[DFT-r2SCAN] AgCd2AlS4 (I-42m, tetragonal): E_f = -0.9 eV atom⁻¹